DFT results

formula; symmetry; expt.; theory; remark; result
CdIn4Sb4Se; R3m; -; r²SCAN+rVV10; -; "E_hull 18 meV atom⁻¹; E_coh 2.87 eV per atom; calculated density 5.64 g/cm^3; formation energy per atom including spin-orbit coupling -0.290 eV per atom"
Ba3MnTi2O9; P63mc, no. 186; -; r²SCAN+U; -; "E_hull 2 meV atom⁻¹; calculated density 5.99 g/cm^3"
AuAlBr3Cl; P1; -; r²SCAN+rVV10; -; "E_hull 70 meV atom⁻¹; E_coh 3.15 eV per atom; calculated density 4.55 g/cm^3; formation energy per atom including spin-orbit coupling -0.917 eV per atom"
GeN2Br2; C2/m, no. 12; -; r²SCAN+rVV10; -; "E_hull 62 meV atom⁻¹; E_coh 3.66 eV per atom; calculated density 3.29 g/cm^3"
Cs2HfGe3O9; P63/m, no. 176; -; r²SCAN; -; "E_hull 0.0 meV atom⁻¹; E_coh 5.34 eV per atom; calculated density 5.35 g/cm^3; formation energy per atom including spin-orbit coupling -2.342 eV per atom"
C-type gallium metaphosphate; Cc, no. 9; -; r²SCAN; -; "E_hull 0.0 meV atom⁻¹; E_coh 5.25 eV per atom; calculated density 3.31 g/cm^3"
BaCeAuTeSe2; Cmcm, no. 63; -; r²SCAN+rVV10; -; "E_hull 57 meV atom⁻¹; E_coh 4.69 eV per atom; calculated density 6.92 g/cm^3; formation energy per atom including spin-orbit coupling -1.651 eV per atom"
RaBiBS4; C2/m, no. 12; -; r²SCAN+rVV10; -; "E_hull 0.0 meV atom⁻¹; E_coh 4.36 eV per atom; calculated density 5.29 g/cm^3; formation energy per atom including spin-orbit coupling -1.059 eV per atom"
Tl2TcBr2Cl4; I4/mmm, no. 139; -; r²SCAN+rVV10; -; "E_hull 2 meV atom⁻¹; E_coh 3.27 eV per atom; calculated density 5.53 g/cm^3; formation energy per atom including spin-orbit coupling -1.051 eV per atom"
LaCuTa2O7Cl; P4/mmm; -; r²SCAN; -; "E_hull 56 meV atom⁻¹; E_coh 6.52 eV per atom; calculated density 6.73 g/cm^3; formation energy per atom including spin-orbit coupling -2.779 eV per atom"
Cu3In3SiSe8; P-4; -; r²SCAN+rVV10; -; "E_hull 6 meV atom⁻¹; E_coh 3.64 eV per atom; calculated density 5.44 g/cm^3"
RbThTcN4; P21/m, no. 11; -; r²SCAN; -; "E_hull 35 meV atom⁻¹; E_coh 5.38 eV per atom; calculated density 5.61 g/cm^3; formation energy per atom including spin-orbit coupling -0.796 eV per atom"
KCuMnS2; Cmme, no. 67; -; r²SCAN; -; "E_hull 17 meV atom⁻¹; E_coh 3.80 eV per atom; calculated density 3.39 g/cm^3"
FeB2O4; P-1, no. 2; -; r²SCAN+U; -; "E_hull 17 meV atom⁻¹; calculated density 4.14 g/cm^3"
C16H13NO3S2; P21; -; r²SCAN+rVV10; -; "E_hull 234 meV atom⁻¹; E_coh 5.08 eV per atom; calculated density 1.59 g/cm^3"
Ti2Fe2Co2GaAl; P-4m2; -; r²SCAN; -; "E_hull 36 meV atom⁻¹; E_coh 4.73 eV per atom; calculated density 7.34 g/cm^3"
(NH4)2SO3·H2O; P21/c, no. 14; density 1.41 g/cm³ (monoclinic, 298 K); r²SCAN+rVV10; -; "E_hull 32 meV atom⁻¹; E_coh 3.62 eV per atom; calculated density 1.47 g/cm^3"
C21H15NS; P-1, no. 2; -; r²SCAN+rVV10; -; "E_hull 193 meV atom⁻¹; E_coh 5.35 eV per atom; calculated density 1.39 g/cm^3"
Ca2RuF8; C2/m, no. 12; -; r²SCAN; -; "E_hull 0.0 meV atom⁻¹; E_coh 4.82 eV per atom; calculated density 3.73 g/cm^3"
CaMn(SeO4)2; I-4m2, no. 119; -; r²SCAN+U; -; "E_hull 65 meV atom⁻¹; calculated density 4.05 g/cm^3"
CaFeOS; P63mc, no. 186; -; r²SCAN; -; "E_hull 44 meV atom⁻¹; E_coh 5.04 eV per atom; calculated density 3.51 g/cm^3"
monoclinic aluminium niobate; C2/m, no. 12; -; r²SCAN; -; "E_hull 51 meV atom⁻¹; E_coh 6.60 eV per atom; calculated density 4.31 g/cm^3"
Cr4SiSe8; F-43m, no. 216; -; r²SCAN; -; "E_hull 40 meV atom⁻¹; E_coh 3.71 eV per atom; calculated density 5.10 g/cm^3"
NaTlGe2Cl6; C2/c, no. 15; -; r²SCAN+rVV10; -; "E_hull 37 meV atom⁻¹; E_coh 3.18 eV per atom; calculated density 3.46 g/cm^3; formation energy per atom including spin-orbit coupling -1.211 eV per atom"
KGaBr4; R3c; -; r²SCAN+rVV10; -; "E_hull 0.0 meV atom⁻¹; E_coh 3.00 eV per atom; calculated density 3.58 g/cm^3"
C13H12ClCuN9S; Cmc21, no. 36; -; r²SCAN+rVV10; -; "E_hull 192 meV atom⁻¹; E_coh 4.93 eV per atom; calculated density 1.89 g/cm^3"
KHoBeF6; P21/m, no. 11; -; r²SCAN; 4f levels left out; "E_hull 0.0 meV atom⁻¹; calculated density 4.67 g/cm^3"
BiAsN; C2/m; -; r²SCAN+rVV10; -; "E_hull 137 meV atom⁻¹; E_coh 3.38 eV per atom; calculated density 5.86 g/cm^3; formation energy per atom including spin-orbit coupling 0.133 eV per atom"
Na2LiGaAs2; Cmce, no. 64; -; r²SCAN; -; "E_hull 0.0 meV atom⁻¹; E_coh 2.74 eV per atom; calculated density 3.67 g/cm^3"
MgSnMoO6; P42nm, no. 102; -; r²SCAN; -; "E_hull 110 meV atom⁻¹; E_coh 5.25 eV per atom; calculated density 5.45 g/cm^3; formation energy per atom including spin-orbit coupling -2.172 eV per atom"
Tl4YNp3Se8; R-3m, no. 166; -; r²SCAN+rVV10; -; "E_hull 1 meV atom⁻¹; E_coh 4.56 eV per atom; calculated density 7.86 g/cm^3; formation energy per atom including spin-orbit coupling -1.352 eV per atom"
FeCrF6; R-3, no. 148; -; r²SCAN+U; -; "E_hull 3 meV atom⁻¹; calculated density 3.82 g/cm^3"